Simulation summary

crystal & space group & case & method & remark & result \\
\hline
Ag₂BeGeS₄ & #82 & S on the Ge site (SGe) & HSE & - & (−/2−) thermodynamic transition level above the valence band edge 1.84 eV; (−/2−) thermodynamic transition level below the conduction band edge 0.82 eV \\
rhombohedral bismuth iodide & #148 & Se substituting for I (SeI) & r2SCAN+rVV10 with HSE06 band edges & - & (0/−) thermodynamic transition level above the valence band edge 1.02 eV; (0/−) thermodynamic transition level below the conduction band edge 2.06 eV \\
monoclinic hafnium dioxide & #14 & pair made of the F interstitial and Zr substituting for Hf (Fᵢ–Zr(Hf)) & r²SCAN & the host may rearrange around Zr_Hf–F_i(0); Zr_Hf–F_i can rearrange into a lower defect & (0/−) thermodynamic transition level above the valence band edge 0.60 eV \\
TlPt₂Se₃ & #164 & Tl vacancy (VTl) & r2SCAN with HSE06 band edges & - & (0/−) thermodynamic transition level above the valence band edge 0.01 eV; (0/−) thermodynamic transition level below the conduction band edge 0.98 eV \\
α-aluminium oxide & - & Fe interstitial (Feᵢ) & r2SCAN with HSE06 band edges & further charges may be stable & (+/0) thermodynamic transition level above the valence band edge 6.53 eV; (+/0) thermodynamic transition level below the conduction band edge 1.56 eV; (0/2−) thermodynamic transition level above the valence band edge 7.66 eV; (0/2−) thermodynamic transition level below the conduction band edge 0.43 eV \\
Ba5Ta4O15 & P-3m1 & Ta vacancy, site 2d at 1/3 2/3 0.9 & HSE & - & (+/0) thermodynamic transition level above the valence band edge 0.84 eV; (+/0) thermodynamic transition level below the conduction band edge 3.69 eV; (2−/5−) thermodynamic transition level above the valence band edge 1.51 eV; (2−/5−) thermodynamic transition level below the conduction band edge 3.02 eV \\
BaMo₄O₈(PO₄)₂ & #121 & O vacancy (VO), crystallographic site 8i, (x, y, z) = (0.13, 0.13, 0.59) & HSE & - & (2+/+) thermodynamic transition level above the valence band edge 0.35 eV; (2+/+) thermodynamic transition level below the conduction band edge 2.87 eV; (+/0) thermodynamic transition level above the valence band edge 1.15 eV; (+/0) thermodynamic transition level below the conduction band edge 2.06 eV; (0/−) thermodynamic transition level above the valence band edge 2.63 eV; (0/−) thermodynamic transition level below the conduction band edge 0.58 eV \\
β-gallia & #12 & pair made of Zr substituting for Ga and Ca substituting for Ga (ZrGa–CaGa) & PBE0 & - & (+/0) thermodynamic transition level above the valence band edge 0.87 eV \\